Computed values

crystal; space group; theory; avg. distance from S to its 4 NNs [angstrom]
Au3TaSe2S2; Cmm2; HSE06; 2.459